{"compound": "B2 GaRh", "method": "r2SCAN with spin–orbit coupling", "remark": "The undoped crystal's own electrons and holes change the coefficient by 10 μV/K or more up to 10²¹ per cm³ at 300 K, up to 10²¹ at 600 K and up to 10²¹ at 900 K, and the second set's often at heavier doping and lower temperature too. Those values, of which some even have their sign reversed, hang on the overlap, and on giving electrons and holes the same relaxation time. HSE06 gives these bands no gap", "Seebeck coefficient S (undoped, DOS scattering, 300 K) [μV K⁻¹]": 13, "Seebeck coefficient S (undoped, DOS scattering, 600 K) [μV K⁻¹]": 26, "Seebeck coefficient S (undoped, DOS scattering, 900 K) [μV K⁻¹]": 33}